Compound & Symmetry & System & Functional & Surface ionization potential [eV] \\
\hline
argentic oxide (AgO) & #14 & (111) facet, top layer O, then 2 Ag, from the bulk band edges & HSE & 6.8 \\